Computed values

Formula  Symmetry  Functional  Result
DyPdGa  Pnma  DFT (r2SCAN)  elastic tensor component C44 44.7 GPa; elastic tensor component C55 11.5 GPa; elastic tensor component C66 20.7 GPa
zinc arsenide (ZnAs)  P-1  DFT (r2SCAN)  elastic tensor component C24 0.4 GPa; elastic tensor component C25 4.1 GPa; elastic tensor component C26 2.6 GPa; elastic tensor component C34 -4.3 GPa; elastic tensor component C35 12.1 GPa; elastic tensor component C36 7.2 GPa
KNaMnSi4O10  P-1  r2SCAN+U  elastic tensor component C44 31.6 GPa; elastic tensor component C55 29.4 GPa; elastic tensor component C66 30.5 GPa; elastic tensor component C14 -1.6 GPa; elastic tensor component C15 4.1 GPa; elastic tensor component C16 -10.5 GPa
Y4NiAl12 intermetallic  Im-3m  DFT (r2SCAN)  elastic tensor component C11 180 GPa; elastic tensor component C12 41.1 GPa; elastic tensor component C44 73.1 GPa
C10H10N8Ni  P-1  r2SCAN+rVV10  elastic tensor component C24 -1.0 GPa; elastic tensor component C25 0.5 GPa; elastic tensor component C26 -1.1 GPa; elastic tensor component C34 -1.3 GPa; elastic tensor component C35 5.5 GPa; elastic tensor component C36 -2.1 GPa
Cr2CoNi  Pmmm  DFT (r2SCAN)  elastic tensor component C11 241 GPa; elastic tensor component C12 122 GPa; elastic tensor component C13 106 GPa; elastic tensor component C22 194 GPa; elastic tensor component C23 70.2 GPa; elastic tensor component C33 150 GPa
CuAuF6  R-3  DFT (r2SCAN)  elastic tensor component C11 48.9 GPa; elastic tensor component C12 -6.4 GPa; elastic tensor component C13 27.8 GPa; elastic tensor component C33 80.5 GPa; elastic tensor component C44 42.4 GPa; elastic tensor component C14 -20.4 GPa
Sc6NiPt5  Cmmm  DFT (r2SCAN)  elastic tensor component C11 213 GPa; elastic tensor component C12 98.9 GPa; elastic tensor component C13 122 GPa; elastic tensor component C22 198 GPa; elastic tensor component C23 120 GPa; elastic tensor component C33 189 GPa
sodium bismuth oxide (Na3BiO4)  P2/c  DFT (r2SCAN)  elastic tensor component C46 -9.3 GPa
zirconium zinc germanide (ZrZn2Ge)  P4/mmm  DFT (r2SCAN)  elastic tensor component C11 210 GPa; elastic tensor component C12 80.7 GPa; elastic tensor component C13 65.6 GPa; elastic tensor component C33 170 GPa; elastic tensor component C44 63.2 GPa; elastic tensor component C66 67.5 GPa
Sc2Te3  Immm  r2SCAN+rVV10  elastic tensor component C11 89.1 GPa; elastic tensor component C12 16.9 GPa; elastic tensor component C13 20.3 GPa; elastic tensor component C22 124 GPa; elastic tensor component C23 16.4 GPa; elastic tensor component C33 52.5 GPa
copper indium selenide (CuIn3Se5)  P1  r2SCAN+rVV10  elastic tensor component C45 0.3 GPa; elastic tensor component C46 -0.9 GPa; elastic tensor component C56 0.0 GPa
C6H16CdN2O11  C2/c  r2SCAN+rVV10  elastic tensor component C46 -2.2 GPa
TmMoO4Br  P-1  DFT (r2SCAN)  elastic tensor component C45 1.3 GPa; elastic tensor component C46 1.6 GPa; elastic tensor component C56 5.2 GPa
V4CrMn5  P4/mmm  DFT (r2SCAN)  elastic tensor component C11 185 GPa; elastic tensor component C12 47.9 GPa; elastic tensor component C13 43.2 GPa; elastic tensor component C33 189 GPa; elastic tensor component C44 84.2 GPa; elastic tensor component C66 81.1 GPa
scandium hafnium boride (ScHf2B6)  P6/mmm  DFT (r2SCAN)  elastic tensor component C11 595 GPa; elastic tensor component C12 53.0 GPa; elastic tensor component C13 99.4 GPa; elastic tensor component C33 447 GPa; elastic tensor component C44 249 GPa
Ag4Zn3Al2  P-1  DFT (r2SCAN)  elastic tensor component C24 1.3 GPa; elastic tensor component C25 -11.2 GPa; elastic tensor component C26 2.7 GPa; elastic tensor component C34 -0.3 GPa; elastic tensor component C35 0.5 GPa; elastic tensor component C36 1.8 GPa
Ba3Ag2Zn4 intermetallic  C2/m  DFT (r2SCAN)  elastic tensor component C46 -0.5 GPa
chromium gallium carbide (Cr2GaC)  P63/mmc  DFT (r2SCAN)  elastic tensor component C11 262 GPa; elastic tensor component C12 92.0 GPa; elastic tensor component C13 73.6 GPa; elastic tensor component C33 283 GPa; elastic tensor component C44 100 GPa
MgNiIn2 intermetallic  Cmcm  DFT (r2SCAN)  elastic tensor component C11 94.8 GPa; elastic tensor component C12 62.4 GPa; elastic tensor component C13 67.3 GPa; elastic tensor component C22 118 GPa; elastic tensor component C23 56.3 GPa; elastic tensor component C33 114 GPa
rock-salt LaAs  Fm-3m  r2SCAN+rVV10  elastic tensor component C11 167 GPa; elastic tensor component C12 24.6 GPa; elastic tensor component C44 32.8 GPa
La4Cu3Zn intermetallic  Pmm2  DFT (r2SCAN)  elastic tensor component C44 12.4 GPa; elastic tensor component C55 9.5 GPa; elastic tensor component C66 11.7 GPa
Ca3Cu3Zn intermetallic  C2/m  DFT (r2SCAN)  elastic tensor component C11 63.5 GPa; elastic tensor component C12 40.2 GPa; elastic tensor component C13 32.7 GPa; elastic tensor component C22 68.9 GPa; elastic tensor component C23 34.3 GPa; elastic tensor component C33 71.8 GPa
Cu2Ag5 intermetallic  I4/mmm  DFT (r2SCAN)  elastic tensor component C11 163 GPa; elastic tensor component C12 75.1 GPa; elastic tensor component C13 105 GPa; elastic tensor component C33 130 GPa; elastic tensor component C44 50.9 GPa; elastic tensor component C66 29.7 GPa
titanium nickel boride (TiNi2B4)  Immm  DFT (r2SCAN)  elastic tensor component C44 158 GPa; elastic tensor component C55 159 GPa; elastic tensor component C66 148 GPa
FeCo2PtN  P4/mmm  DFT (r2SCAN)  elastic tensor component C11 427 GPa; elastic tensor component C12 158 GPa; elastic tensor component C13 137 GPa; elastic tensor component C33 372 GPa; elastic tensor component C44 91.8 GPa; elastic tensor component C66 113 GPa
V(SO4)F  P-1  r2SCAN+U  elastic tensor component C24 23.4 GPa; elastic tensor component C25 10.9 GPa; elastic tensor component C26 12.9 GPa; elastic tensor component C34 -0.2 GPa; elastic tensor component C35 -17.2 GPa; elastic tensor component C36 8.8 GPa
La2RuIrIn4 intermetallic  Amm2  DFT (r2SCAN)  elastic tensor component C44 0.2 GPa; elastic tensor component C55 48.4 GPa; elastic tensor component C66 65.6 GPa
beta-Ag2CO3  -  DFT (r2SCAN)  elastic tensor component C11 147 GPa; elastic tensor component C12 112 GPa; elastic tensor component C13 47.0 GPa; elastic tensor component C33 52.3 GPa; elastic tensor component C44 0.5 GPa; elastic tensor component C15 4.5 GPa
Zn2GaV3O11  P-1  DFT (r2SCAN)  elastic tensor component C44 43.2 GPa; elastic tensor component C55 33.8 GPa; elastic tensor component C66 41.3 GPa; elastic tensor component C14 -2.7 GPa; elastic tensor component C15 4.2 GPa; elastic tensor component C16 -7.3 GPa
CoRh2TiO6  R3  r2SCAN+U and HSE06  elastic tensor component C11 325 GPa; elastic tensor component C12 174 GPa; elastic tensor component C13 186 GPa; elastic tensor component C33 276 GPa; elastic tensor component C44 97.6 GPa; elastic tensor component C14 -17.4 GPa
barium gallium nitride (BaGaN)  Pmma  r2SCAN+rVV10  elastic tensor component C44 15.0 GPa; elastic tensor component C55 27.3 GPa; elastic tensor component C66 28.9 GPa